Within r2SCAN+rVV10 with HSE06 band edges, Cr on Zn's site in CdZnTe2 (R3m) (in the growth that favours it most) (remark: further charges may be stable) is found to have a formation energy with the Fermi level at midgap of 0.71 eV.